[r2SCAN] hilgardite-type Ba2B5O9Cl: switching energy barrier ΔE (upper limit) = 73.1 meV atom⁻¹, upper bound on the polar well depth = 16.8 meV atom⁻¹, upper bound on the ideal switching field = 2686 MV/cm, energy of the nonpolar reference structure relative to the polar phase = 16.8 meV atom⁻¹